Simulation summary

We ran r²SCAN+rVV10 on HgSiF$_6$ (mercuric fluorosilicate) in R$\bar{3}$, No. 148 and found that its total magnetic moment per formula unit is 0.00 μB.
When V₂SSeTe₂ in P3m1 is calculated with HISS (remark: another spin order may be lower), the net magnetic moment is 2.90 μB per formula unit.